Calculated properties

DFT-r2SCAN run on rhombohedral Sr3TeO6 (space group R-3, no. 148) finished: electric field gradient Vzz at Te = -0.54 ×10²¹ V/m², Te quadrupolar asymmetry parameter ηQ = 0.00, electric field gradient Vzz at O = 9.82 ×10²¹ V/m², O quadrupolar asymmetry parameter ηQ = 0.21, magnitude of CQ(O) = 6.08 MHz, frequency of the uppermost O NQR line = 1.81 MHz
DFT-r2SCAN run on orthorhombic Ca2RhCuGa (space group Imm2, no. 44) finished: electric field gradient Vzz at Cu = -7.22 ×10²¹ V/m², Cu quadrupolar asymmetry parameter ηQ = 0.70, magnitude of CQ(Cu) = 38.4 MHz, frequency of the uppermost Cu NQR line = 20.7 MHz, electric field gradient Vzz at Ga = 8.91 ×10²¹ V/m², Ga quadrupolar asymmetry parameter ηQ = 0.47
DFT-r2SCAN run on hexagonal CaScNi2As2 (space group P63/mmc, no. 194) finished: electric field gradient Vzz at As = 4.09 ×10²¹ V/m², As quadrupolar asymmetry parameter ηQ = 0.00, magnitude of CQ(As) = 30.8 MHz, frequency of the uppermost As NQR line = 15.4 MHz
DFT-r2SCAN run on orthorhombic Fe2IrPt5 (space group Pbam, no. 55) finished: electric field gradient Vzz at Fe = -0.39 ×10²¹ V/m²
DFT-r2SCAN run on orthorhombic Sr5Ca6La (space group Immm, no. 71) finished: electric field gradient Vzz at La = -2.68 ×10²¹ V/m², La quadrupolar asymmetry parameter ηQ = 0.14, magnitude of CQ(La) = 13.4 MHz, frequency of the uppermost La NQR line = 2.86 MHz
r2SCAN+rVV10 run on monoclinic Cu2Ga2Te3Se (space group C2, no. 5) finished: electric field gradient Vzz at Cu = 0.84 ×10²¹ V/m², Cu quadrupolar asymmetry parameter ηQ = 0.79, magnitude of CQ(Cu) = 4.48 MHz, frequency of the uppermost Cu NQR line = 2.46 MHz, electric field gradient Vzz at Ga = 0.68 ×10²¹ V/m², Ga quadrupolar asymmetry parameter ηQ = 0.88
DFT-r2SCAN run on monoclinic Ti5Bi2 (space group C2/m, no. 12) finished: electric field gradient Vzz at Bi = -9.24 ×10²¹ V/m², Bi quadrupolar asymmetry parameter ηQ = 0.47, magnitude of CQ(Bi) = 94.2 MHz, frequency of the uppermost Bi NQR line = 15.4 MHz
DFT-r2SCAN run on rhombohedral La3Rh8In (space group R3m, no. 160) finished: electric field gradient Vzz at In = -0.50 ×10²¹ V/m², In quadrupolar asymmetry parameter ηQ = 0.00, magnitude of CQ(In) = 9.27 MHz, frequency of the uppermost In NQR line = 1.54 MHz
r2SCAN+rVV10 run on tetragonal BaAuSe2 (space group P4mm, no. 99) finished: electric field gradient Vzz at Ba = -3.49 ×10²¹ V/m², Ba quadrupolar asymmetry parameter ηQ = 0.00, magnitude of CQ(Ba) = 19.9 MHz, frequency of the uppermost Ba NQR line = 9.95 MHz, electric field gradient Vzz at Se = 46.0 ×10²¹ V/m², Se quadrupolar asymmetry parameter ηQ = 0.23
r2SCAN+rVV10 run on tetragonal Sr2ZnO2Br2 (space group I4/mmm, no. 139) finished: electric field gradient Vzz at Br = 2.78 ×10²¹ V/m², Br quadrupolar asymmetry parameter ηQ = 0.00, magnitude of CQ(Br) = 20.7 MHz, frequency of the uppermost Br NQR line = 10.4 MHz
DFT-r2SCAN run on orthorhombic ScZr2Zn2 (space group Cmcm, no. 63) finished: electric field gradient Vzz at Sc = -1.87 ×10²¹ V/m², Sc quadrupolar asymmetry parameter ηQ = 0.57, magnitude of CQ(Sc) = 9.93 MHz, frequency of the uppermost Sc NQR line = 2.06 MHz
r2SCAN+rVV10 run on monoclinic Ge(BF4)2 (space group C2, no. 5) finished: electric field gradient Vzz at Ge = -8.90 ×10²¹ V/m², Ge quadrupolar asymmetry parameter ηQ = 0.13, magnitude of CQ(Ge) = 42.2 MHz, frequency of the uppermost Ge NQR line = 7.02 MHz, electric field gradient Vzz at B = 0.96 ×10²¹ V/m², B quadrupolar asymmetry parameter ηQ = 0.78
DFT-r2SCAN run on tetragonal Y5In2As (space group I4/mcm, no. 140) finished: electric field gradient Vzz at In = -9.58 ×10²¹ V/m², In quadrupolar asymmetry parameter ηQ = 0.31, magnitude of CQ(In) = 179 MHz, frequency of the uppermost In NQR line = 29.6 MHz, electric field gradient Vzz at As = -8.66 ×10²¹ V/m², As quadrupolar asymmetry parameter ηQ = 0.00
r2SCAN+U run on orthorhombic UMoO4 (space group Cmmm, no. 65) finished: electric field gradient Vzz at Mo = 6.21 ×10²¹ V/m², Mo quadrupolar asymmetry parameter ηQ = 0.63, magnitude of CQ(Mo) = 3.30 MHz, frequency of the uppermost Mo NQR line = 0.929 MHz
DFT-r2SCAN run on trigonal La2Cu7Al12 (space group P-3, no. 147) finished: electric field gradient Vzz at La = -6.92 ×10²¹ V/m², La quadrupolar asymmetry parameter ηQ = 0.00, magnitude of CQ(La) = 34.5 MHz, frequency of the uppermost La NQR line = 7.39 MHz
DFT-r2SCAN run on orthorhombic EuSbO2I (space group Cmcm, no. 63) finished: electric field gradient Vzz at I = 8.95 ×10²¹ V/m², I quadrupolar asymmetry parameter ηQ = 0.08, magnitude of CQ(I) = 149 MHz, frequency of the uppermost I NQR line = 44.6 MHz